Calculated properties

DD-RSH-CAM run on ordered Mg0.2Cd0.8Te in R3m, #160, cadmium-on-tellurium antisite defect, site at 0 0 0.75, multiplicity 3, Wyckoff letter a (remark: further charges may be stable) finished: charge-state transition level (0/2+) referenced to the VBM = 1.31 eV, charge-state transition level (0/2+) under the CBM = 0.92 eV, charge-state transition level (-/0) referenced to the VBM = 2.03 eV, charge-state transition level (-/0) under the CBM = 0.21 eV